{"compound": "NaMgAs", "space_group": "#129", "system": "neutral sodium-site vacancy, Na-rich", "method": "r2SCAN", "energy of formation with atoms fixed at their unrelaxed positions [eV]": 2.27}
{"compound": "Sr₃Ti₂O₇ (001)/GaAs (100)", "method": "r2SCAN+rVV10 with HSE06 band edges", "valence band step from the substrate to the film [eV]": -2.93, "conduction band step from the substrate to the film [eV]": -0.782}
{"compound": "AuInTe2", "space_group": "P1", "method": "PET-OMAD-S (machine-learned potential)", "remark": "without LO-TO splitting", "top zone-centre optical mode [cm^-1]": 183}
{"compound": "BaAu₂GeTe₄", "space_group": "#23", "method": "r2SCAN", "average volume per atom [Å^3/atom]": 34.2}
{"compound": "NZP-type rubidium zirconium phosphate", "method": "r2SCAN", "in-plane (ab) hole effective mass [m₀]": 2.4, "effective mass of holes in the c direction [m₀]": 6.4}
{"compound": "AgCuCdSnSe₄", "space_group": "#82", "method": "r2SCAN + SOC", "remark": "The undoped crystal's own electrons and holes change the coefficient by 10 μV/K or more up to 10¹⁹ per cm³ at 300 K, up to 10²⁰ at 600 K and up to 10²⁰ at 900 K, and the second set's often at heavier doping and lower temperature too. Those values, of which some even have their sign reversed, hang on the gap, and on giving electrons and holes the same relaxation time. r2SCAN usually makes a gap too narrow. HSE06 gives these bands a gap of 0.56 eV", "intrinsic σ/τ along the a axis at 300 K [×10¹⁸ per Ω m s]": 0.51, "intrinsic σ/τ along the a axis at 600 K [×10¹⁸ per Ω m s]": 1.5, "intrinsic σ/τ along the a axis at 900 K [×10¹⁸ per Ω m s]": 3.0, "conductivity-to-relaxation-time ratio (undoped, c direction, 300 K) [×10¹⁸ per Ω m s]": 0.32, "conductivity-to-relaxation-time ratio (undoped, c direction, 600 K) [×10¹⁸ per Ω m s]": 1.1, "conductivity-to-relaxation-time ratio (undoped, c direction, 900 K) [×10¹⁸ per Ω m s]": 2.3}
{"compound": "Ca₂PaH₈", "space_group": "#71", "method": "r2SCAN", "⟨V_Bader⟩(Ca) [Å^3]": 12.7, "⟨V_Bader⟩(Pa) [Å^3]": 18.9, "⟨V_Bader⟩(H) [Å^3]": 8.5}
{"compound": "olivine-type lithium tetraiodozincate", "method": "r2SCAN+rVV10 and r2SCAN", "average longitudinal optical (LO) phonon energy [meV]": 30}
{"compound": "RbSc₅Te₈", "space_group": "#12", "system": "valence-band holes", "method": "r2SCAN + SOC", "remark": "The undoped crystal's own electrons and holes change the coefficient by 10 μV/K or more up to 10¹⁹ per cm³ at 600 K and up to 10¹⁹ at 900 K, and the second set's often at heavier doping and lower temperature too. Those values hang on the gap, and on giving electrons and holes the same relaxation time. r2SCAN usually makes a gap too narrow. HSE06 gives these bands a gap of 0.71 eV", "thermoelectric power (TEP) at 900 K with doping of 1e+18 per cubic centimetre [μV/K]": 108, "thermoelectric power (TEP) at 900 K with doping of 1e+19 per cubic centimetre [μV/K]": 177, "thermoelectric power (TEP) at 900 K with doping of 1e+20 per cubic centimetre [μV/K]": 183, "thermoelectric power (TEP) at 900 K with doping of 1e+21 per cubic centimetre [μV/K]": 49}
{"compound": "LaSbP2", "space_group": "Cm", "method": "r2SCAN", "mean atoms-in-molecules (AIM) charge on La [e]": 1.71, "mean atoms-in-molecules (AIM) charge on Sb [e]": 0.48, "mean atoms-in-molecules (AIM) charge on P [e]": -1.10}
{"compound": "C₄H₁₀O₆Zn (zinc diacetate dihydrate)", "space_group": "#15", "method": "r2SCAN+rVV10", "heat of formation [eV per atom]": -0.85}
{"compound": "DyPtSb", "space_group": "F-43m", "system": "121Sb Mössbauer spectrum", "method": "r2SCAN", "Sb IS vs. InSb [mm/s]": 1.52, "Mössbauer quadrupole coupling of antimony [mm/s]": 0.00}
{"compound": "Ga₂SeS₂", "space_group": "#9", "system": "at 600 K", "method": "r2SCAN", "lattice thermal conductivity along the a axis [W m⁻¹ K⁻¹]": 2.8, "lattice thermal conductivity along the b axis [W m⁻¹ K⁻¹]": 2.5, "lattice thermal conductivity along [001] [W m⁻¹ K⁻¹]": 4.0}
{"compound": "Ni₀.₀₆₇Y₀.₉₃₃N", "space_group": "#225", "system": "randomly mixed alloy", "method": "r2SCAN", "heat of formation [eV per atom]": -1.74}
{"compound": "BaIn₆Sn", "space_group": "#123", "method": "r2SCAN", "principal EFG component V_zz at the Sn site [×10²¹ V/m²]": -6.30, "tin electric field gradient (EFG) asymmetry parameter": 0.00}
{"compound": "In₃Ga₃S₃Te₂Se", "space_group": "#157", "method": "LDA", "remark": "doubtful: the gap is so narrow that the bands may be inverted", "harmonic mean of the directional hole effective masses [m₀]": 0.251}
{"compound": "C8H26O4Pt2", "space_group": "P-1", "method": "r2SCAN+rVV10", "cohesive energy with SOC [eV per atom]": 3.91}
{"compound": "Ba₂MgCl₆", "space_group": "#14", "method": "r2SCAN+rVV10", "conduction-band effective mass [m₀]": 1.90}
{"compound": "LaNb₂O₆Cl", "space_group": "#62", "method": "r2SCAN", "elastic stiffness C11 [GPa]": 156, "elastic stiffness C12 [GPa]": 57.3, "elastic stiffness C13 [GPa]": 90.9, "elastic stiffness C22 [GPa]": 282, "elastic stiffness C23 [GPa]": 72.2, "elastic stiffness C33 [GPa]": 158}
{"compound": "Hf₄Bi₂SbAs", "space_group": "#164", "method": "r2SCAN", "Sb 5s orbital occupancy per atom": 1.4, "mean energy of the filled antimony 5s states measured from the Fermi level [eV]": -10.74, "Sb 5p orbital occupancy per atom": 3.7, "mean energy of the filled antimony 5p states measured from the Fermi level [eV]": -4.06, "As 4s orbital occupancy per atom": 1.4, "mean energy of the filled arsenic 4s states measured from the Fermi level [eV]": -12.34}
{"compound": "YSc3GaN5", "space_group": "R3m", "method": "PET-OMat-S (machine-learned potential)", "isotropic shear modulus μ (Hill approximation) [GPa]": 88.84, "polycrystalline Young's modulus (Hill) [GPa]": 229.1, "elastic constant C11 [GPa]": 344.7, "elastic constant C12 [GPa]": 118.2, "elastic constant C13 [GPa]": 83.34, "elastic constant C33 [GPa]": 372.6}
{"compound": "CaNi4Al8", "space_group": "I4/mmm", "method": "r2SCAN", "resistivity–mean free path product along the worst axis [×10⁻¹⁶ Ω m²]": 22.0}
{"compound": "LuPd (100) grown on CaO (100)", "method": "r2SCAN+rVV10", "remark": "this method failed a lab check: work of separation", "work of separation per unit area [J/m2]": 1.64}
{"compound": "Mg₃In₂Se₆", "space_group": "#146", "system": "at 600 K", "method": "r2SCAN+rVV10", "lattice thermal conductivity [W m⁻¹ K⁻¹]": 1.6, "isotopically pure lattice thermal conductivity [W m⁻¹ K⁻¹]": 1.6, "κ_lat (grain size 100 nm) [W m⁻¹ K⁻¹]": 1.1, "lattice heat diffusivity [mm²/s]": 1.1, "isochoric heat capacity Cv [MJ/(m³ K)]": 1.47, "heat-capacity-weighted anharmonic linewidth-to-frequency ratio in percent": 3.4}